Calculated properties

[r2SCAN+D3(BJ)] Na3AgCl3Br (Pm-3m, No. 221): unit cell volume (Z = 1) = 177.7 Å³
[PBE] SmV2Fe10 (Immm, No. 71): unit cell volume (26 atoms) = 338.8 Å³, volume per atom = 13.03 Å³